First-principles data

According to PET-MAD-S 1.6 (machine-learned potential), Na2HCl (R-3m) has a unit-cell volume (hexagonal axes, Z = 3) of 222.0 Å³ and a volume per atom of 18.50 Å³.

At the HSE06+D3 level, Cu2SnCl6 (R3) shows a unit-cell volume (hexagonal axes, 27 atoms) of 653.8 Å³.